DFT results

Calculations on chalcopyrite ZnSnP2 (I-42d, #122) (temperature: 300, mass of: P, mass: 12.0) with Boltzmann equation in the hybrid HSE06, with P's mass set to 12 yield an average lattice thermal conductivity at 300 K from the Boltzmann transport equation (HSE06, mass of one element changed) of 43.57 W/m·K, a κ_L along the highest-κ_L direction with one element's mass modified (BTE, HSE06, 300 K) of 46.12 W/m·K, a phonon thermal conductivity κ_ph in the lowest-κ direction at 300 K, from the Boltzmann equation with the HSE06 hybrid functional and a modified mass for one element of 42.29 W/m·K, a lattice thermal conductivity anisotropy ratio κ_max/κ_min at 300 K (BTE, HSE06, one element's mass changed) of 1.09, an average isotopically pure lattice thermal conductivity at 300 K (BTE, HSE06, atomic mass of one element changed) of 50.10 W/m·K and an average phonon linewidth-to-frequency ratio at 300 K from the HSE06 Boltzmann transport equation with the mass of one element altered of 0.30 %.

With Boltzmann equation in the hybrid HSE06, with O's mass set to 1, we obtain for MgO (F-43m) (temperature: 300, mass of: O, mass: 1.0) an average lattice thermal conductivity at 300 K from the Boltzmann transport equation (HSE06, mass of one element changed) of 166.31 W/m·K, a κ_L along the highest-κ_L direction with one element's mass modified (BTE, HSE06, 300 K) of 166.31 W/m·K, a phonon thermal conductivity κ_ph in the lowest-κ direction at 300 K, from the Boltzmann equation with the HSE06 hybrid functional and a modified mass for one element of 166.31 W/m·K, a lattice thermal conductivity anisotropy ratio κ_max/κ_min at 300 K (BTE, HSE06, one element's mass changed) of 1.00, an average isotopically pure lattice thermal conductivity at 300 K (BTE, HSE06, atomic mass of one element changed) of 321.08 W/m·K and an average phonon linewidth-to-frequency ratio at 300 K from the HSE06 Boltzmann transport equation with the mass of one element altered of 0.20 %.